{"formula": "SrCsCl3", "sg": "#127", "case": "(100)-oriented surface, 3.9 Å thick film", "xc": "MS1", "conduction band minimum below the vacuum level [eV]": 1.75}
{"formula": "Ca3LaAs3", "sg": "R3c", "xc": "r2SCAN", "volume per atom [Å3/atom]": 26.5}
{"formula": "Ta3S8Br6", "sg": "#2", "xc": "r²SCAN+rVV10", "average net Bader charge per Ta atom [e]": 2.08, "average net Bader charge per S atom [e]": -0.41, "average net Bader charge per Br atom [e]": -0.49}
{"formula": "55HfO2–45SrO glass (mol%)", "xc": "r2SCAN", "remark": "a learned potential made the glass", "DC dielectric constant": 14.8}
{"formula": "ZrSrSi3O9", "sg": "#188", "case": "for T = 300 K", "xc": "r2SCAN", "phonon thermal conductivity [W/m·K]": 3.1, "κ_lat without phonon-isotope scattering [W/m·K]": 3.1, "lattice thermal conductivity at a grain size of 100 nm [W/m·K]": 2.4, "lattice contribution to the thermal diffusivity [mm²/s]": 1.6, "constant-volume heat capacity [MJ/(m³ K)]": 2.00, "specific-heat-weighted anharmonic phonon linewidth in percent of frequency": 1.8}
{"formula": "Ru3Tc", "sg": "#194", "xc": "r2SCAN", "bare plasma frequency ω_pl [eV]": 6.37, "Fermi velocity v_F (rms) [×10⁵ m/s]": 5.27, "ρ·λ [×10⁻¹⁶ Ω m²]": 7.41, "minimum plasma frequency [eV]": 6.04, "ω_p,max [eV]": 6.97, "resistivity–mean free path product along the best axis [×10⁻¹⁶ Ω m²]": 6.05}
{"formula": "AgCuBaAs2", "sg": "#119", "xc": "r2SCAN", "EFG tensor eigenvalue V_zz for Ba [×10²¹ V/m²]": 0.80, "asymmetry parameter of the electric field gradient at Ba": 0.00, "Ba quadrupolar coupling constant C_Q (absolute value) [MHz]": 4.57, "highest ν_NQR(Ba) [MHz]": 2.29, "EFG tensor eigenvalue V_zz for Cu [×10²¹ V/m²]": 0.18, "asymmetry parameter of the electric field gradient at Cu": 0.00}
{"formula": "CoNa2S2", "sg": "#72", "xc": "r2SCAN", "T_MFA [K]": 475, "paramagnetic Curie–Weiss temperature [K]": -496, "spin wave (SW) bandwidth W_SW [meV]": 90, "spin-wave velocity along the fastest direction [km s⁻¹]": 40}
{"formula": "Re2ScC2", "sg": "#164", "xc": "r2SCAN", "calculated VBM–CBM gap [eV]": 0.00}
{"formula": "Al4Ni15Ge", "sg": "#123", "xc": "r2SCAN", "average net Bader charge per Ni atom [e]": -0.56, "average net Bader charge per Al atom [e]": 2.05, "average net Bader charge per Ge atom [e]": 0.22}
{"formula": "SnS2", "sg": "#166", "xc": "r²SCAN+rVV10", "shortest Sn–S bond length [Å]": 2.57}
{"formula": "Pt5RhMn2", "sg": "#55", "xc": "r2SCAN", "Mn 3d contribution to N(E_F) in states per eV per Mn atom": 0.24, "Rh 4d contribution to N(E_F) in states per eV per Rh atom": 1.19, "Pt 5d contribution to N(E_F) in states per eV per Pt atom": 0.65}
{"formula": "Co2SrP2N", "sg": "#139", "xc": "r2SCAN", "electronic DOS at the Fermi energy [per eV per atom]": 0.33}
{"formula": "VCaF4", "sg": "#15", "case": "for T = 300 K", "xc": "r²SCAN+U", "third- to second-order force ratio F_3/F_2 in percent at classical thermal displacements": 20, "four-phonon percentage of the total scattering rate of heat-carrying phonons": 11, "coherences' conductivity κ_C as a percentage of total lattice thermal conductivity": 21}
{"formula": "Bi3NiLa5", "sg": "#189", "case": "(10-11)-oriented surface", "xc": "r2SCAN", "surface energy [J/m2]": 0.79}
{"formula": "Mo2ZrSiC4", "sg": "#156", "case": "(11-20) in-plane biaxial strain of -0.5%", "xc": "TM", "calculated VBM–CBM gap [eV]": 0.00}
{"formula": "cubic MoAg2O4", "case": "valence-band holes", "xc": "HSE06 with spin–orbit coupling", "Seebeck coefficient at 900 K and a carrier concentration of 1e+18 cm⁻³ [μV/K]": 847, "Seebeck coefficient at 900 K and a carrier concentration of 1e+19 cm⁻³ [μV/K]": 648, "Seebeck coefficient at 900 K and a carrier concentration of 1e+20 cm⁻³ [μV/K]": 451, "Seebeck coefficient at 900 K and a carrier concentration of 1e+21 cm⁻³ [μV/K]": 259}
{"formula": "Mn2WGe", "sg": "Pmmm", "xc": "r2SCAN", "magnetic moment [μB/atom]": 0.00}
{"formula": "Cd2MgS3", "sg": "#44", "xc": "r²SCAN+rVV10", "magnetic moment [μB/atom]": 0.00}
{"formula": "Al8Cu4Ba", "sg": "#139", "xc": "r2SCAN", "formation energy per atom [eV per atom]": -0.21}
{"formula": "SnIn2SbTe4", "sg": "#10", "xc": "r²SCAN+rVV10", "Re ε_r at 633 nm wavelength": -11, "optical dielectric constant (imaginary part, 633 nm)": 40}
{"formula": "BiIn2Se", "sg": "#164", "case": "(11-21)-oriented surface", "xc": "r²SCAN+rVV10", "surface energy [J/m2]": 0.44}
{"formula": "BeMgSi2As4", "sg": "#82", "case": "bands: hse06, direction: fastest, kelvin: 300, field: 100, length: 50", "xc": "ensemble Monte Carlo (on r²SCAN's valleys corrected by HSE06)", "electron drift mobility in the field direction from Monte Carlo simulation [cm²/(V s)]": 990}
{"formula": "Sb2TeI", "sg": "R-3m", "xc": "r²SCAN+rVV10", "G-modulus [GPa]": 13, "tensile modulus [GPa]": 34}
{"formula": "ZnMg3O4", "sg": "#47", "case": "(001)-oriented surface, outermost layer half a layer of ZnO, subsurface MgO", "xc": "r2SCAN", "surface LUMO depth below the bulk conduction band minimum [eV]": 0.84, "half the trace of the surface stress tensor (tensile positive) [N/m]": 1.5}
{"formula": "TaBi3O7", "sg": "#2", "xc": "r²SCAN+rVV10", "max. AOFM for longitudinal acoustic waves [10⁻¹⁵ s³/kg]": 11.10, "Brillouin figure (n⁷p²/ρv)_max [10⁻⁹ m² s/kg]": 309.7, "mean refractive index change per unit pressure [10⁻³ per GPa]": 9.10, "largest stress-optical coefficient [per TPa]": 11.18}
{"formula": "ScSi on Si(110), with segregated Sn", "xc": "r2SCAN", "interfacial energy σ [J/m2]": 1.03}
{"formula": "Bi2PdFeZr2", "sg": "#122", "xc": "r2SCAN", "remark": "signs depend on the cell's orientation", "linear electro-optic coefficient r63 [pm/V]": 1.28, "linear electro-optic coefficient r41 [pm/V]": 0.05}
{"formula": "Au4Ag2Ca3", "sg": "#12", "xc": "r2SCAN", "bulk modulus [GPa]": 63}
{"formula": "MnH2P3O10·2H2O", "sg": "#13", "xc": "HSE06", "calculated direct gap E_g^dir [eV]": 3.58}
{"formula": "Cu2CaBa2Tl2O8", "sg": "#139", "xc": "RPBE", "formation energy per atom [eV per atom]": -1.35}
{"formula": "CaYPtCu", "sg": "Amm2", "xc": "r2SCAN", "width of the hyperbolic frequency range [eV]": 0.00, "average imaginary part of the interband relative permittivity (800–2500 nm)": 37}